First-principles data

compound; space group; functional; result
monoclinic AmU2O6; P2, No. 3; r2SCAN+U; "distance between the nearest uranium and oxygen atoms 2.13 Å; distance between the nearest americium and oxygen atoms 2.38 Å"
orthorhombic AlPdSr; Pbcm, No. 57; DFT (r2SCAN); "distance between the nearest palladium and aluminum atoms 2.59 Å; distance between the nearest strontium and palladium atoms 3.08 Å"
Fe3Al; Pm-3n; DFT (r2SCAN); "distance between nearest iron atoms 2.31 Å; distance between the nearest iron and aluminum atoms 2.58 Å"
tetragonal Pt2BaSi4; I4/mmm, No. 139; DFT (r2SCAN); "distance between the nearest platinum and silicon atoms 2.36 Å; distance between the nearest barium and silicon atoms 3.57 Å"
Y6IrZn5; Cmmm; DFT (r2SCAN); "distance between the nearest yttrium and iridium atoms 2.97 Å; distance between the nearest yttrium and zinc atoms 3.01 Å"
cubic Fe22WB6; F-43m, No. 216; DFT (r2SCAN); "distance between the nearest iron and boron atoms 2.10 Å; distance between nearest iron atoms 2.35 Å; distance between the nearest tungsten and iron atoms 2.43 Å"
monoclinic NbCrLi4O6; C2, No. 5; r2SCAN+U; "distance between the nearest chromium and oxygen atoms 1.99 Å; distance between the nearest niobium and oxygen atoms 1.99 Å; distance between the nearest lithium and oxygen atoms 2.05 Å"
cubic Cs2GeVF6; Fm-3m, No. 225; r2SCAN+U; "distance between the nearest vanadium and fluorine atoms 2.12 Å; distance between the nearest germanium and fluorine atoms 2.27 Å; distance between the nearest cesium and fluorine atoms 3.10 Å"
cubic Ni6La12Ge; Im-3, No. 204; DFT (r2SCAN); "distance between nearest nickel atoms 2.57 Å; distance between the nearest lanthanum and nickel atoms 2.76 Å; distance between the nearest lanthanum and germanium atoms 3.63 Å"
rhombohedral LuRbS2; R-3m, No. 166; r2SCAN+rVV10; "distance between the nearest lutetium and sulfur atoms 2.70 Å; distance between the nearest rubidium and sulfur atoms 3.28 Å"
tetragonal Pt14RhV; P4/mmm, No. 123; DFT (r2SCAN); "distance between the nearest vanadium and platinum atoms 2.73 Å; distance between nearest platinum atoms 2.74 Å; distance between the nearest rhodium and platinum atoms 2.75 Å"
K3Ba2PaSe6; C2/m; r2SCAN+rVV10; "distance between the nearest protactinium and selenium atoms 2.80 Å; distance between the nearest barium and selenium atoms 3.23 Å; distance between the nearest potassium and selenium atoms 3.25 Å"